DFT results

beta-tridymite SiO2 (P63/mmc) by PBE => unit cell volume 211.1 Å³, number of formula units Z 4
cubic CeHf3O8 (cerium hafnium oxide) (Pm-3m, no. 221) by PBE => unit cell volume (Z = 1) 137.1 Å³
tetragonal Na-Pd-Ga compound Na8PdGa (P4/nmm, no. 129) by r2SCAN => unit cell volume (Z = 2) 648.4 Å³
yellow-phase cesium lead iodide by r2SCAN+D4 => unit cell volume (Z = 4) 911.2 Å³, volume per atom 45.56 Å³